Computed values

Be2NaCsO3 [Cm, No. 8] was studied in r2SCAN+rVV10, where its magnetic moment equals 0.0 μB/atom.